Ge$_{4}$Mn$_{3}$Y$_{2}$ (Cmce, No. 64) was studied in DFT (r2SCAN), where its E_above_hull equals 44 meV/atom, its crystal binding energy relative to isolated atoms equals 4.28 eV atom⁻¹, its N(E$_{F}$) equals 0.37 per eV per atom, its bare Sommerfeld coefficient equals 7.92 mJ/(mol K²) and its theoretical density equals 6.36 g/cm^3. Zr5AgSn3 (P63/mcm) was studied in DFT (r2SCAN), where its E_above_hull equals 13 meV/atom, its crystal binding energy relative to isolated atoms equals 5.12 eV atom⁻¹, its N(E$_{F}$) equals 0.69 per eV per atom, its bare Sommerfeld coefficient equals 14.58 mJ/(mol K²), its theoretical density equals 7.81 g/cm^3 and its E$_{form}$ (SOC) equals -0.551 eV atom⁻¹. Within r²SCAN+U+rVV10, Cl$_{12}$Cs$_{5}$V$_{2}$ (P$\bar{1}$, No. 2) is found to have an E_above_hull of 108 meV/atom, a N(E$_{F}$) of 0.33 per eV per atom, a bare Sommerfeld coefficient of 14.8 mJ/(mol K²) and a theoretical density of 2.83 g/cm^3. Within DFT (r2SCAN), LaAu10Bi (Pmmm) is found to have an E_above_hull of 51 meV/atom, a crystal binding energy relative to isolated atoms of 3.60 eV atom⁻¹, a N(E$_{F}$) of 0.36 per eV per atom, a bare Sommerfeld coefficient of 10.2 mJ/(mol K²), a theoretical density of 15.31 g/cm^3 and an E$_{form}$ (SOC) of -0.242 eV atom⁻¹. Ca$_{3}$Ge$_{4}$Pt$_{4}$ (Immm, No. 71) was studied in DFT (r2SCAN), where its E_above_hull equals 79 meV/atom, its crystal binding energy relative to isolated atoms equals 4.88 eV atom⁻¹, its N(E$_{F}$) equals 0.42 per eV per atom, its bare Sommerfeld coefficient equals 11.0 mJ/(mol K²), its theoretical density equals 9.56 g/cm^3 and its E$_{form}$ (SOC) equals -0.819 eV atom⁻¹. Within DFT (r2SCAN), CuMgSe$_{2}$ (P3m1, No. 156) is found to have an E_above_hull of 117 meV/atom, a crystal binding energy relative to isolated atoms of 3.39 eV atom⁻¹, a N(E$_{F}$) of 0.57 per eV per atom, a bare Sommerfeld coefficient of 5.36 mJ/(mol K²) and a theoretical density of 4.39 g/cm^3. Within r²SCAN+rVV10, La4CSe3 (P2/c) is found to have an E_above_hull of 5 meV/atom, a crystal binding energy relative to isolated atoms of 5.87 eV atom⁻¹, a N(E$_{F}$) of 0.41 per eV per atom, a bare Sommerfeld coefficient of 7.76 mJ/(mol K²) and a theoretical density of 6.30 g/cm^3. In$_{5}$IrY$_{3}$ (P$\bar{6}$2m, No. 189) was studied in DFT (r2SCAN), where its E_above_hull equals 0.0 meV/atom, its crystal binding energy relative to isolated atoms equals 4.20 eV atom⁻¹, its N(E$_{F}$) equals 0.33 per eV per atom, its bare Sommerfeld coefficient equals 7.02 mJ/(mol K²), its theoretical density equals 7.93 g/cm^3 and its E$_{form}$ (SOC) equals -0.707 eV atom⁻¹. Ag$_{3}$La$_{5}$ (P4/mmm, No. 123) was studied in DFT (r2SCAN), where its E_above_hull equals 5 meV/atom, its crystal binding energy relative to isolated atoms equals 3.73 eV atom⁻¹, its N(E$_{F}$) equals 0.99 per eV per atom, its bare Sommerfeld coefficient equals 18.72 mJ/(mol K²) and its theoretical density equals 6.90 g/cm^3. Within DFT (r2SCAN), PdS$_{6}$Ta$_{3}$ (P6$_{3}$/mcm, No. 193) is found to have an E_above_hull of 15 meV/atom, a crystal binding energy relative to isolated atoms of 5.66 eV atom⁻¹, a N(E$_{F}$) of 0.60 per eV per atom, a bare Sommerfeld coefficient of 14.2 mJ/(mol K²), a theoretical density of 7.65 g/cm^3 and an E$_{form}$ (SOC) of -1.088 eV atom⁻¹. Within DFT (r2SCAN), CrMn$_{3}$W$_{2}$ (R$\bar{3}$m, No. 166) is found to have an E_above_hull of 158 meV/atom, a crystal binding energy relative to isolated atoms of 4.69 eV atom⁻¹, a N(E$_{F}$) of 0.82 per eV per atom, a bare Sommerfeld coefficient of 11.58 mJ/(mol K²), a theoretical density of 12.42 g/cm^3 and an E$_{form}$ (SOC) of 0.164 eV atom⁻¹. Within DFT (r2SCAN), Fe$_{2}$Mg$_{3}$Sc$_{2}$ (Cmmm, No. 65) is found to have an E_above_hull of 82 meV/atom, a crystal binding energy relative to isolated atoms of 3.22 eV atom⁻¹, a N(E$_{F}$) of 0.42 per eV per atom, a bare Sommerfeld coefficient of 6.86 mJ/(mol K²) and a theoretical density of 3.27 g/cm^3. Within DFT (r2SCAN), AlC$_{4}$Ti$_{3}$ (Pm$\bar{3}$m, No. 221) is found to have an E_above_hull of 233 meV/atom, a crystal binding energy relative to isolated atoms of 6.56 eV atom⁻¹, a N(E$_{F}$) of 0.35 per eV per atom, a bare Sommerfeld coefficient of 6.64 mJ/(mol K²) and a theoretical density of 4.52 g/cm^3. Ge$_{2}$Ir$_{2}$Th (P4/nmm, No. 129) was studied in DFT (r2SCAN), where its E_above_hull equals 0.0 meV/atom, its crystal binding energy relative to isolated atoms equals 6.48 eV atom⁻¹, its N(E$_{F}$) equals 0.55 per eV per atom, its bare Sommerfeld coefficient equals 6.55 mJ/(mol K²), its theoretical density equals 13.78 g/cm^3 and its E$_{form}$ (SOC) equals -0.879 eV atom⁻¹. Within DFT (r2SCAN), AgAuZn$_{2}$ (P4/mmm, No. 123) is found to have an E_above_hull of 19 meV/atom, a crystal binding energy relative to isolated atoms of 2.45 eV atom⁻¹, a N(E$_{F}$) of 0.23 per eV per atom, a bare Sommerfeld coefficient of 2.20 mJ/(mol K²), a theoretical density of 11.63 g/cm^3 and an E$_{form}$ (SOC) of -0.145 eV atom⁻¹. Within DFT (r2SCAN), Ti2ZnIn2 (Cmmm) is found to have an E_above_hull of 90 meV/atom, a crystal binding energy relative to isolated atoms of 3.31 eV atom⁻¹, a N(E$_{F}$) of 0.54 per eV per atom, a bare Sommerfeld coefficient of 6.35 mJ/(mol K²) and a theoretical density of 6.88 g/cm^3.